DFT results

- Ba3Te [R-3m]: r²SCAN+rVV10 states at the Fermi level 0.89 per eV per atom
- Mo1 O6 Ta1 Ti1 [P-31c, #163]: r²SCAN+U electron density of states mass 7.5 m_e, effective density of conduction states at 300 K 5.2e+20 per cm³, distance to the next conduction band of its spin 0.00 eV, hole mass 17 m_e, hole density of states mass 24 m_e, effective density of valence states at 300 K 2.9e+21 per cm³
- Fe8 O16 Ti3 [P-1, #2]: r²SCAN+U shear modulus 55 GPa, Young's modulus 144 GPa
- Ga2 Hf1 Sc1 [Amm2, #38]: r2SCAN mean Bader basin volume (Sc) 11.9 Å³, mean Bader basin volume (Hf) 17.4 Å³, mean Bader basin volume (Ga) 23.5 Å³
- (101) Ba3 Sr4 surface [I4/mmm, #139], 14.2 Å slab: r2SCAN surface energy 0.4 J/m2
- MgHgSi2As4 [I-4], at 300 K: r2SCAN median free path (heat carriers) 67 nm, median speed (heat carriers) 1.9 km/s, median lifetime (heat carriers) 31 ps
- zircon-type yttrium arsenate, zirconium replacing yttrium: HSE06 transition level above valence band (+1/-1) 4.74 eV, transition level below conduction band (+1/-1) 1.37 eV
- Cr1 Mg1 O12 P4 [C2/c, #15]: r²SCAN+U bulk over shear modulus 1.74, longitudinal sound speed 6.32 km/s, transverse sound speed 3.61 km/s, mean sound speed 4.01 km/s, Debye temperature 520 K, minimum lattice thermal conductivity 1.4 W/(m K)
- GaSb (111)A [F-43m]/B (10-11) [R-3m] junction: r²SCAN+rVV10 with HSE06 band edges valence offset (film less substrate) -0.0379 eV, conduction offset (film less substrate) -1.48 eV
- Cu1 Na1 S1 [P-6m2, #187]: r²SCAN0 calculated band gap 2.3 eV
- Gd3 O7 Sb1 [Cmcm, #63]: r2SCAN energy above hull 0.0 meV/atom, cohesive energy 6.29 eV/atom, density 7.77 g/cm³, formation energy with spin-orbit coupling -3.153 eV/atom
- O12 P3 Sn1 V2 [C2, #5]: r²SCAN+U shifted to the HSE06 gap refractive index at long wavelengths 1.93, electronic permittivity 3.71, refractive index at 589 nm 2.17, birefringence at long wavelengths 0.108, birefringence at 589 nm 0.209, onset of direct absorption at 1 per μm 1.99 eV
- half-Heusler TiPtGe [F-43m, #216]: PET-OMat-S (machine-learned potential) volume 18 Å³/atom
- manganosite (manganese monoxide), neutral vacant oxygen site, O-rich: r²SCAN+U change of net moment 0.0 μB
- In1 O1 Rb1 Se1 [Pmc2₁, #26]: r²SCAN+rVV10 electron density of states mass 0.30 m_e, effective density of conduction states at 300 K 4.2e+18 per cm³, distance to the next conduction band 1.99 eV, hole mass 1.6 m_e, hole density of states mass 2.4 m_e, effective density of valence states at 300 K 9.3e+19 per cm³
- C₉H₁₇B₁₀NO [P-1, #2]: r²SCAN+rVV10 field gradient Vzz (O) -15.0 ×10²¹ V/m², field gradient's asymmetry (O) 0.18, quadrupole coupling size (O) 9.31 MHz, highest NQR line (O) 2.78 MHz, field gradient Vzz (N) -7.32 ×10²¹ V/m², field gradient's asymmetry (N) 0.17
- (001) Cl1 O3 Pb1 V1 surface [Pnma, #62], outermost layer O, subsurface PbO₂, from the bulk band edges: r²SCAN+rVV10 surface electron affinity 5.4 eV
- AuCl₃ (gold trichloride) [P2₁/c, #14], -0.5% equibiaxial strain in (001): r²SCAN+D3(BJ) electron effective mass 1.97 m_e
- C2 Cu1 Ti4 Zn1 [P-6m2, #187]: r2SCAN unscreened plasma energy of free electrons 3.38 eV, least unscreened plasma energy over polarisations 1.66 eV, lowest plasmon 13.45 eV, sunlight absorbed by an opaque piece 46 %, daylight through a 10 nm film 34 %, width of hyperbolic range 0.00 eV
- La1 O9 Ta3 [P2₁/m, #11], holes: HSE06 + spin-orbit coupling Seebeck coefficient at 600 K (doping 1e+18 per cm³) 817 μV/K, Seebeck coefficient at 600 K (doping 1e+19 per cm³) 619 μV/K, Seebeck coefficient at 600 K (doping 1e+20 per cm³) 421 μV/K, Seebeck coefficient at 600 K (doping 1e+21 per cm³) 225 μV/K
- In1 Zn1 Zr1 [P6₃/mmc, #194]: r2SCAN states at the Fermi level per eV per atom of its element (Zr 4d) 0.78, states at the Fermi level per eV per atom of its element (Zn 3d) 0.011, states at the Fermi level per eV per atom of its element (In 5s) 0.008, states at the Fermi level per eV per atom of its element (In 5p) 0.092
- Rb2TcF6 [P-3m1]: r2SCAN energy above hull 0.0 meV/atom, cohesive energy 4.32 eV/atom, density 4.31 g/cm³
- Pd2 Te3 [R-3m, #166]: r²SCAN+rVV10 (remark: metallic, and in good metals electrons carry most of the heat) bulk over shear modulus 2.34, longitudinal sound speed 3.52 km/s, transverse sound speed 1.83 km/s, mean sound speed 2.05 km/s, Debye temperature 213 K, minimum lattice thermal conductivity 0.49 W/(m K)
- Po1 Ra1 [Fm-3m, #225], temperature: 300, mass of: Ra, mass: 90.0: Boltzmann equation in r²SCAN+rVV10, with Ra's mass set to 90 mean lattice thermal conductivity at 300 K by the Boltzmann equation in r2SCAN, with one element's mass changed 5.18 W/(m K), lattice thermal conductivity in its best direction at 300 K by the Boltzmann equation in r2SCAN, with one element's mass changed 5.18 W/(m K), lattice thermal conductivity in its worst direction at 300 K by the Boltzmann equation in r2SCAN, with one element's mass changed 5.18 W/(m K), ratio of the best direction's lattice thermal conductivity to the worst's at 300 K by the Boltzmann equation in r2SCAN, with one element's mass changed 1.00, mean lattice thermal conductivity with one isotope of each element at 300 K by the Boltzmann equation in r2SCAN, with one element's mass changed 5.18 W/(m K), mean width of the phonons, as a share of their frequency, at 300 K by the Boltzmann equation in r2SCAN, with one element's mass changed 1.30 %
- B18 C1 Sc1 Si4 [C2/m, #12], temp. 300 K: r2SCAN frequency below which heat is carried in 100 nm grains (50%) 177 cm-1, frequency below which heat is carried in 100 nm grains (90%) 426 cm-1
- Mo12AlGe3 [Pmmm]: r2SCAN unscreened plasma energy of free electrons 5.20 eV, least unscreened plasma energy over polarisations 5.03 eV, lowest plasmon 21.92 eV, sunlight absorbed by an opaque piece 38 %, daylight through a 10 nm film 13 %, width of hyperbolic range 0.00 eV
- 10H-silicon carbide [P3m1, #156], +0.5% equibiaxial strain in (10-10): GFN1-xTB (tight binding) energy relative to the unstrained cell 0.793 meV/atom, mean in-plane stress, positive in tension 2.245 GPa
- Au3 Hg1 Ta4 Zr4 [I4mm, #107]: MACE-MPA-0 (machine-learned potential) formation energy -0.3 eV/atom
- C4 Ta1 Ti2 W1 [P3m1, #156]: r2SCAN density 9.745 g/cm³, mean distance to the nearest neighbour 2.196 Å, lattice constant a 2.999 Å, lattice constant c 11.12 Å, mean distance from the Ti site to its 6 nearest neighbours 2.219 Å
- PdSn on a BAs (001) substrate: r2SCAN interface energy 0.80 J/m²
- Zr3Ti2Sn3 [P63/mcm]: r2SCAN bulk modulus 116 GPa
- Ba2 Ga3 In1 Mg4 [P-4m2, #115]: r2SCAN shear modulus 19.1 GPa, Young's modulus 49.0 GPa, Poisson ratio 0.29, density 4.29 g/cm³, hydrostatic bulk modulus 38.0 GPa, universal anisotropy index 0.20